r2SCAN gives the Mo3Si/Si(111) interface an interface energy of 1.17 J/m².
r2SCAN gives orthorhombic ErWB4 in Pbam, orthorhombic an elastic constant (C11) of 514 GPa, an elastic constant (C12) of 97.3 GPa, an elastic constant (C13) of 105 GPa, an elastic constant (C22) of 510 GPa, an elastic constant (C23) of 115 GPa and an elastic constant (C33) of 455 GPa.